At the r2SCAN+U level, vanadium monoxide [R3m] shows a formation energy of -2.06 eV per atom. In the lab, VO (Fm-3m) shows a formation enthalpy of -420 kJ/mol (298 K).